First-principles data

- rhombohedral Li2La2Se3 (R-3m): r2SCAN+rVV10 E_f -1.9 eV atom⁻¹
- tetragonal CuAu2InTe4 (I-42m): r2SCAN+rVV10 E_f -0.1 eV atom⁻¹
- cubic BAs: HSE06 E_f -0.1 eV atom⁻¹
- monoclinic MgCdScN (P2/c), 2 + 2 superlattice: PET-MAD-S 1.6 (machine-learned potential) E_f -0.1 eV atom⁻¹
- gadolinium scandium aluminum garnet (Gd3Sc2Al3O12): r²SCAN E_f -3.7 eV atom⁻¹
- tetragonal Nb2MoSi2 (P4/mbm): r²SCAN E_f -0.6 eV atom⁻¹
- tetragonal ScZrIn2 (P4/mmm): r²SCAN E_f -0.5 eV atom⁻¹
- tetragonal Y3Pd2Ag (P4/mmm): r²SCAN E_f -0.7 eV atom⁻¹